Q: What does HSE06 give for KTl2UCl8 (P2/m)?
A: The calculated least direct gap is 1.96 eV.